| Formula | Symmetry | Case | Theory | Result |
|---|---|---|---|---|
| LaHPo | P$\bar{6}$m2, no. 187 | copper interstitial defect | r2SCAN with HSE06 band edges | unpaired electrons (charge +2) 1; unpaired electrons (charge +1) 0.00 |
| (110)-oriented HgCd$_3$Te$_4$ surface | P$\bar{4}$3m, no. 215 | terminated by HgCdTe$_2$ over Cd$_2$Te$_2$, from the bulk band edges | HSE06 | surface ionization energy 5.65 eV |